{"formula": "Y4Ru3Au", "sg": "P4/mmm", "xc": "r2SCAN meta-GGA", "yttrium 4d occupation number per atom": 2.1, "normalized first moment of the occupied Y 4d projected density of states about EF [eV]": -1.97, "ruthenium 4d occupation number per atom": 7.5, "normalized first moment of the occupied Ru 4d projected density of states about EF [eV]": -1.61, "gold 5d occupation number per atom": 9.6, "normalized first moment of the occupied Au 5d projected density of states about EF [eV]": -5.18}
{"formula": "CaAuAl6 intermetallic", "sg": "P4/mmm", "xc": "r2SCAN meta-GGA", "gold 5d occupation number per atom": 9.5, "normalized first moment of the occupied Au 5d projected density of states about EF [eV]": -6.54, "aluminum 3p occupation number per atom": 2.4, "normalized first moment of the occupied Al 3p projected density of states about EF [eV]": -3.47}